GGA-PBEsol run on ScSb₂Se₃SBr (space group #8) finished: directional harmonic mean hole mass ⟨1/mh*⟩⁻¹ = 0.508 mₑ, Hill-averaged shear modulus GH = 17.98 GPa, modulus of elasticity (Hill average) = 44.68 GPa, max. Γ phonon freq. (computed cell) = 277.8 cm-1, energy relative to the composition-weighted average of ScSb₂S₄Br and ScSb₂Se₄Br in their C2/m forms = -5.716 meV/atom, isotropic Poisson ratio (VRH) = 0.243
r²SCAN+U run on CoSb(PO₄)₂ (space group #2) finished: energy above the ground-state hull = 60 meV/atom, density = 4.12 g/cm^3, E_form (SOC) = -2.041 eV/atom
r2SCAN meta-GGA run on (10-10)-oriented La₃MnAlS₇ surface (space group #173), terminated by half a layer of Mn over S finished: E_CBM − ESS (lowest unoccupied surface state) = 0.11 eV, directionally averaged tensile surface stress = 0.1 N/m
r²SCAN+U run on Ac₂MnIrO₈ (space group #2) finished: net magnetic moment μ = 0.00 μB per atom
r²SCAN+U run on SrAmTiO₄ (space group #107) finished: volume per atom = 13.5 Å³/atom
r2SCAN meta-GGA run on (001)-oriented Pr₃NbO₇ surface (space group #63), terminated by half a layer of PrNb over 2 O finished: outward relaxation of surface Pr atoms relative to the slab center = -0.26 Å, outward relaxation of surface Nb atoms relative to the slab center = -0.15 Å
r²SCAN+rVV10 run on BaSrMgSbP (space group #36), at 600 K finished: lattice thermal conductivity along the a axis within a single 100 nm grain = 1.7 W m-1 K-1, κL ∥ b (within one 100 nm grain) = 0.69 W m-1 K-1, phonon thermal conductivity in the c direction inside one 100 nm grain = 0.92 W m-1 K-1
r²SCAN with spin–orbit coupling run on AgPS (space group #62), n-type carriers (remark: The undoped crystal's own electrons and holes change the coefficient by 10 μV/K or more up to 10¹⁹ per cm³ at 600 K and up to 10²⁰ at 900 K, and the second set's often at heavier doping and lower temperature too. Those values hang on the gap, and on giving electrons and holes the same relaxation time. r2SCAN usually makes a gap too narrow. HSE06 gives these bands a gap of 0.89 eV) finished: S (300 K, doping 1e+18 cm⁻³) = -586 μV/K, S (300 K, doping 1e+19 cm⁻³) = -390 μV/K, S (300 K, doping 1e+20 cm⁻³) = -196 μV/K, S (300 K, doping 1e+21 cm⁻³) = -43 μV/K
r2SCAN meta-GGA run on CaPdSn₂ (space group #11) finished: unscreened free-carrier plasma energy ħω_p = 4.72 eV, minimum Drude plasma frequency over polarization directions = 3.38 eV, first (lowest) plasmon energy = 12.49 eV, solar-weighted absorptance of an optically thick sample = 44 %, luminous transmittance T_lum for a 10 nm thin film = 32 %, hyperbolic window width = 0.00 eV
r²SCAN with spin–orbit coupling run on Mg₃SeS₂ (space group #9), p-type transport finished: S (600 K, doping 1e+18 cm⁻³) = 745 μV/K, S (600 K, doping 1e+19 cm⁻³) = 547 μV/K, S (600 K, doping 1e+20 cm⁻³) = 350 μV/K, S (600 K, doping 1e+21 cm⁻³) = 163 μV/K
PBE0 run on bixbyite In₂O₃ (space group #206), S_O defect finished: metastable (2+/+) CTL above the VBM = 2.46 eV, metastable (+/0) CTL above the VBM = 1.38 eV
r2SCAN meta-GGA run on MnNbZn₄ (space group #216), on the lattice of TiNbZn4 finished: net magnetic moment μ = 0.12 μB per atom
PET-MAD-S 1.6 (machine-learned potential) run on In₂Ga₂Al₃As₇ (space group #160) finished: softest optical mode frequency at q = 0 (negative if unstable) = 31.75 cm-1
r2SCAN meta-GGA run on Ba₄Re₆O₁₉ (space group #197) finished: interband part of Im ε(ω) at a photon energy of 3 eV = 1.0, interband part of Im ε(ω) at a photon energy of 5 eV = 2.2
r²SCAN with spin–orbit coupling run on Ba₆Te₂Se₃S (space group #12) finished: undoped Seebeck coefficient along the best-conducting direction at 900 K = -323 μV/K, thermopower S at 900 K (undoped, direction of second-highest electrical conductivity) = -490 μV/K, thermoelectric power of the undoped crystal along its least conducting principal axis at 900 K = -781 μV/K
r2SCAN meta-GGA run on Cs2ScTe3O12 (space group R-3m) finished: partial DOS of Sc 3d states at EF per eV and Sc atom = 0.054, partial DOS of Te 5s states at EF per eV and Te atom = 0.001, partial DOS of Te 5p states at EF per eV and Te atom = 0.008, partial DOS of O 2p states at EF per eV and O atom = 0.46
r2SCAN meta-GGA run on Mg₇Pd₂In₂ (space group #71) finished: 400–700 nm absorption cross section per volume of a sphere in water in the small-particle limit = 11 μm²/μm³, 700–1350 nm absorption cross section per volume of a sphere in water in the small-particle limit = 4.5 μm²/μm³
r2SCAN meta-GGA run on VNiB₃ (space group #63) finished: enthalpy of formation = -0.57 eV/atom
r2SCAN meta-GGA run on Mg₂CdAu₃Zn₂ (space group #71) finished: density = 10.61 g/cm^3, mean nearest-neighbour distance = 2.730 Å, lattice constant a = 3.707 Å, lattice parameter b = 4.258 Å, c-axis lattice parameter = 17.51 Å, mean distance d_avg of the 12 nearest atoms from the Au site = 2.951 Å
MS-B86bl run on Zr₃BN (space group #155) finished: density of electronic states g(E) within roughly 0.2 eV on either side of the Fermi level = 0.590 states/eV per atom
r2SCAN meta-GGA run on Mg6HfS8 (space group Fm-3m) finished: ω_max = 384 cm-1, frequency of the uppermost LO branch as q → 0 = 384 cm-1, first moment of the normalized phonon density of states = 221 cm-1, Debye temperature ΘD based on the mean phonon frequency ⟨ω⟩ = 424 K, maximum phonon gap width Δω_max = 0 cm-1, zero-point energy correction = 41.1 meV/atom
HSE06 hybrid DFT run on Ba3Co3(TeO6)(PO4)2 (space group P321) finished: maximum absolute site-projected moment within Co spheres = 2.51 μ_B
r2SCAN meta-GGA run on Y2IrPd (space group Fm-3m) finished: modulus of rigidity (G) = 41.2 GPa, E-modulus = 111 GPa, negative ratio of transverse to axial strain = 0.34, density = 9.63 g/cm^3, bulk modulus −V(∂P/∂V) = 118 GPa, universal anisotropic index = 0.00
HSE06 hybrid DFT run on Ta₉VO₂₅ (space group #82), N_O defect, site 8g at 0.06 0.43 0.49 (remark: further charges may be stable) finished: (3+/−) CTL above the VBM = 1.99 eV, (3+/−) CTL below the CBM = 2.05 eV